First-principles data

Within r2SCAN meta-GGA, V2RhPt in Cmmm is found to have a log moment slope with log volume of 7.02 and a hydrostatic bulk modulus of 221 GPa.
NaCaIrH6 in I-4m2 was studied in HSE06+BSE, where its refractive index at 589 nm with excitons equals 2.149.
TaMo2W3 in P4/mmm was studied in r2SCAN meta-GGA, where its phonon-limited resistivity at 300 K equals 6 μΩ cm.
Within r²SCAN+rVV10, BaCuBi2 in P4/nmm is found to have a formation energy of -0.5 eV per atom.
Within r2SCAN meta-GGA, VFe3Ni4 in I4/mmm is found to have a site moments (V) of -1.28 μB and a site moments (Ni) of 0.58 μB.
Within r²SCAN with HSE06 band edges, a sulfur-site vacancy (VS) in ordered CuGaSe0.5S1.5 in C2 (site 4c at 0.25 0.24 0.25, in the growth that favours it most) (remark: further charges may be stable) is found to have a formation energy with Fermi level in mid gap of 1.70 eV.
A hydrogen interstitial defect (H_i) in AgCu2NbSe4 in P-42m was studied in HSE06 hybrid DFT, where its transition level above valence band (+1/0) equals 1.03 eV, its transition level below conduction band (+1/0) equals 0.99 eV, its transition level above valence band (0/-1) equals 1.18 eV and its transition level below conduction band (0/-1) equals 0.84 eV.
ordered Ba0.5Sr0.5CaOS in P3m1 was studied in LC-ωPBE, where its calculated smallest direct gap equals 9.308 eV.
Y2Rh3Ge in R-3m was studied in r2SCAN meta-GGA, where its formation energy equals -0.9 eV per atom.
Cu2Si in P-62m was studied in r2SCAN meta-GGA, where its electrons per atom (filled shells, Cu 3d) equals 9.7, its band centre from the Fermi level (filled shells, Cu 3d) equals -4.10 eV, its electrons per atom (filled shells, Si 3p) equals 3.4 and its band centre from the Fermi level (filled shells, Si 3p) equals -4.97 eV.
Zr2Al4C5 in R-3m was studied in r2SCAN meta-GGA, where its phonon-limited resistivity at 300 K equals 57 μΩ cm.
Within HSE06 hybrid DFT, C on O's site next to S on O's site in α-quartz SiO2 in P3221 (remark: C_O–S_O(+3) may not be converged; shallow levels aren't counted) is found to have a highest stable charge of 3 e.